DFT results

| compound | symmetry | case | theory | work function [eV] |
|---|---|---|---|---|
| V2Fe3Ge2(01-12) surface | R3m | outermost layer half a plane of Fe, subsurface 2 V | r2SCAN | 4.0 |
| Mo8Ru | I4/mmm | (110) surface, 6.6 Å film | r²SCAN+SOC | 4.8 |
| Hf4ZrN5 | I4/m | (100) surface, ending in HfN over HfN and ZrN | r2SCAN | 2.6 |
| Co2Sb3(10-11) surface | R-3c | 10.5 Å slab | HSE06 | 4.7 |
| HfNi7As2(100) surface | I4/mmm | 5.6 Å slab | LDA | 4.3 |
| FeCo2Pt3Ni2(110) surface | P4mm | 5.7 Å slab | PBEsol | 5.3 |
| CaAu2Si2 | I4/mmm | (001) surface, ending in half a plane of Au over Si | r2SCAN | 4.4 |
| YPdAu2(010) surface | Pmmn | outermost layer YPd, subsurface 2 Au | r2SCAN | 2.9 |
| Sc4MgCu4Zn(130) surface | P4/m | - | r2SCAN | 3.7 |
| LaCoSi3(100) surface | I4mm | spin-restricted | r2SCAN | 3.9 |
| AgIn | - | (100) thin film, ca. 13 Å thick, in the ordered crystal's own setting, outermost In sites occupied by Bi | PBEsol | 4.2 |
| Rh2PtSn4(20-1) surface | C2/m | - | r2SCAN | 4.3 |